First-principles data

* CsBH4 in F-43m, no. 216: hybrid DFT (HSE06) unit cell volume (24 atoms) 399.2 Å³, volume per atom 16.63 Å³
* Cs3Sb2I9 in P-3m1: rev-vdW-DF2 unit cell volume 633.9 Å³, number of atoms in the cell 14
* Ra2LaPO6 in Fm-3m: SOGGA unit cell volume (Z = 4) 559.6 Å³
* MnGeN2 in R-3m, no. 166: DFT (PBEsol) (remark: not the ground state) unit cell volume (hexagonal axes) 124.5 Å³, number of atoms in the cell 12
* RbK2LuBr6 in P21: r2SCAN+rVV10 unit cell volume 697.4 Å³, number of formula units Z 2
* Cu2CoI4 in Fmm2: MACE-MPA-0+D3(BJ) (machine-learned potential) unit cell volume (28 atoms) 803.8 Å³
* Rb2SiAs2 in Ibam, no. 72: DFT (r2SCAN) unit cell volume (Z = 4) 649.8 Å³, volume per atom 32.49 Å³
* gray As in R-3m, no. 166: vdW-DF3-opt2 unit cell volume (hexagonal axes) 132.7 Å³, number of atoms in the cell 6
* CaMn3Fe3GeP3 in P-6m2, no. 187: DFT (PBE) unit cell volume 143.6 Å³, number of atoms in the cell 11, volume per atom 13.05 Å³
* Sr3Cu4Zn4 in Immm, no. 71: DFT (r2SCAN) unit cell volume (Z = 2) 469.3 Å³
* Ti6PbBi3 in R3m, no. 160: DFT (r2SCAN) unit cell volume (hexagonal axes) 639.0 Å³, number of formula units Z 3
* NaLiAg2Se2 in P4mm: DFT-LDA unit cell volume 113.6 Å³, number of formula units Z 1
* Mg2CdZnO4 in P4/mmm, no. 123: DFT-LDA unit cell volume 82.33 Å³, number of formula units Z 1, volume per atom 10.29 Å³
* TlAgAl2F8 in I4/mmm, no. 139: DFT (PBEsol) unit cell volume (24 atoms) 321.6 Å³, volume per atom 13.40 Å³
* WMo3N4 in C2/m, no. 12: DFT (PBE) unit cell volume 161.6 Å³, number of formula units Z 2, volume per atom 10.10 Å³
* TiGeC2 in P6_3mc, no. 186: DFT (PBEsol) unit cell volume (Z = 2) 100.4 Å³, volume per atom 12.55 Å³
* FrYO2 in P6_3/mmc, no. 194: PET-MAD-S 1.6 (machine-learned potential) unit cell volume (Z = 2) 157.0 Å³
* MgBePbGeP4 in I-4, no. 82: hybrid DFT (HSE06) unit cell volume 340.2 Å³, number of atoms in the cell 16
* rocksalt TaC: DFT (PBEsol) unit cell volume 87.81 Å³, number of formula units Z 4, volume per atom 10.98 Å³
* CsCl-type CsAu in Pm-3m, no. 221: DFT (PBEsol) unit cell volume (2 atoms) 72.58 Å³
* Mg4Se3S in Pm-3m, no. 221: DFT (PBEsol) unit cell volume 156.1 Å³, number of formula units Z 1, volume per atom 19.52 Å³
* Ti4Ru5In in P4/mmm, no. 123: DFT (r2SCAN) unit cell volume (Z = 1) 148.3 Å³
* TaGeSe2 in P-6m2, no. 187: SCAN+rVV10 unit cell volume (4 atoms) 86.41 Å³, volume per atom 21.60 Å³
* La5In3 in I4/mcm, no. 140: PET-MAD-S 1.6 (machine-learned potential) unit cell volume (32 atoms) 1034 Å³
* ZnInGaO4 in Imma, no. 74: SevenNet-l3i5 (machine-learned potential) unit cell volume 337.5 Å³, number of atoms in the cell 28
* Mo3WSe8 in Cm, no. 8: GFN1-xTB (tight binding) (remark: doubtful: it relaxed to a cell whose proportions differ from the given one's by over 8%) unit cell volume 470.9 Å³, number of formula units Z 2
* AuScO in P4/nmm, no. 129: r2SCAN+rVV10 unit cell volume (6 atoms) 92.10 Å³
* InBiO4 in Cmmm, no. 65: HISS unit cell volume (12 atoms) 154.5 Å³
* NiCuTe in F-43m, no. 216: SevenNet-l3i5 (machine-learned potential) unit cell volume 202.7 Å³, number of formula units Z 4
* Li2Mn2OTe2 in Cmcm, no. 63: DFT (r2SCAN) unit cell volume (28 atoms) 610.4 Å³
* MgPb in Pmma, no. 51: MACE-MPA-0 (machine-learned potential) unit cell volume 105.0 Å³, number of atoms in the cell 4
* SmAsSe in P4/nmm: DFT (r2SCAN) unit cell volume (Z = 2) 139.9 Å³